DFT results

According to r2SCAN+rVV10, Tl5Se2I (I4/mcm) has a hull distance of 0.0 meV atom⁻¹, a cohesive energy of the solid of 2.84 eV per atom, a ρ_calc of 8.54 g/cc and a spin-orbit-corrected formation energy per atom of -0.439 eV per atom. When it is measured, the formation enthalpy is -345.3 kJ/mol (298 K, EMF). At the r2SCAN meta-GGA level, Cs2UB2O7 (C2/c) shows a hull distance of 0.0 meV atom⁻¹, a cohesive energy of the solid of 6.05 eV per atom, a ρ_calc of 5.03 g/cc and a spin-orbit-corrected formation energy per atom of -2.808 eV per atom. According to r2SCAN+rVV10, N2H3I3 (P2_1/m) has a hull distance of 397 meV atom⁻¹, a cohesive energy of the solid of 2.52 eV per atom, a ρ_calc of 4.21 g/cc and a spin-orbit-corrected formation energy per atom of 0.100 eV per atom. Measurements on N2H3I3 (Pnma) find a density of 3.5 g/cm³ (single crystal) and a formation enthalpy of 146 kJ/mol (298 K). According to r2SCAN+U, MnSnO4 (Cmmm) has a hull distance of 57 meV atom⁻¹, a ρ_calc of 6.15 g/cc and a spin-orbit-corrected formation energy per atom of -1.848 eV per atom. According to r2SCAN meta-GGA, Ba3Al2N4 (Pnna) has a hull distance of 0.0 meV atom⁻¹, a cohesive energy of the solid of 4.73 eV per atom and a ρ_calc of 5.44 g/cc. Measurements on it find a density of 5.457 g/cm³ (orthorhombic, single crystal, calculated from lattice parameters). At the r2SCAN+U level, MnPaF6 (R-3) shows a hull distance of 32 meV atom⁻¹, a ρ_calc of 4.36 g/cc and a spin-orbit-corrected formation energy per atom of -3.670 eV per atom. At the r2SCAN+rVV10 level, PrFe(CN)6·4H2O (Cmcm) (remark: 4f levels left out) shows a hull distance of 259 meV atom⁻¹, a ρ_calc of 2.17 g/cc and a total moment (4f moments not included) of 0.00 μB per formula unit. According to r2SCAN meta-GGA, PtSbAs (P2_13) has a hull distance of 19 meV atom⁻¹, a cohesive energy of the solid of 4.24 eV per atom, a ρ_calc of 10.61 g/cc and a spin-orbit-corrected formation energy per atom of -0.533 eV per atom.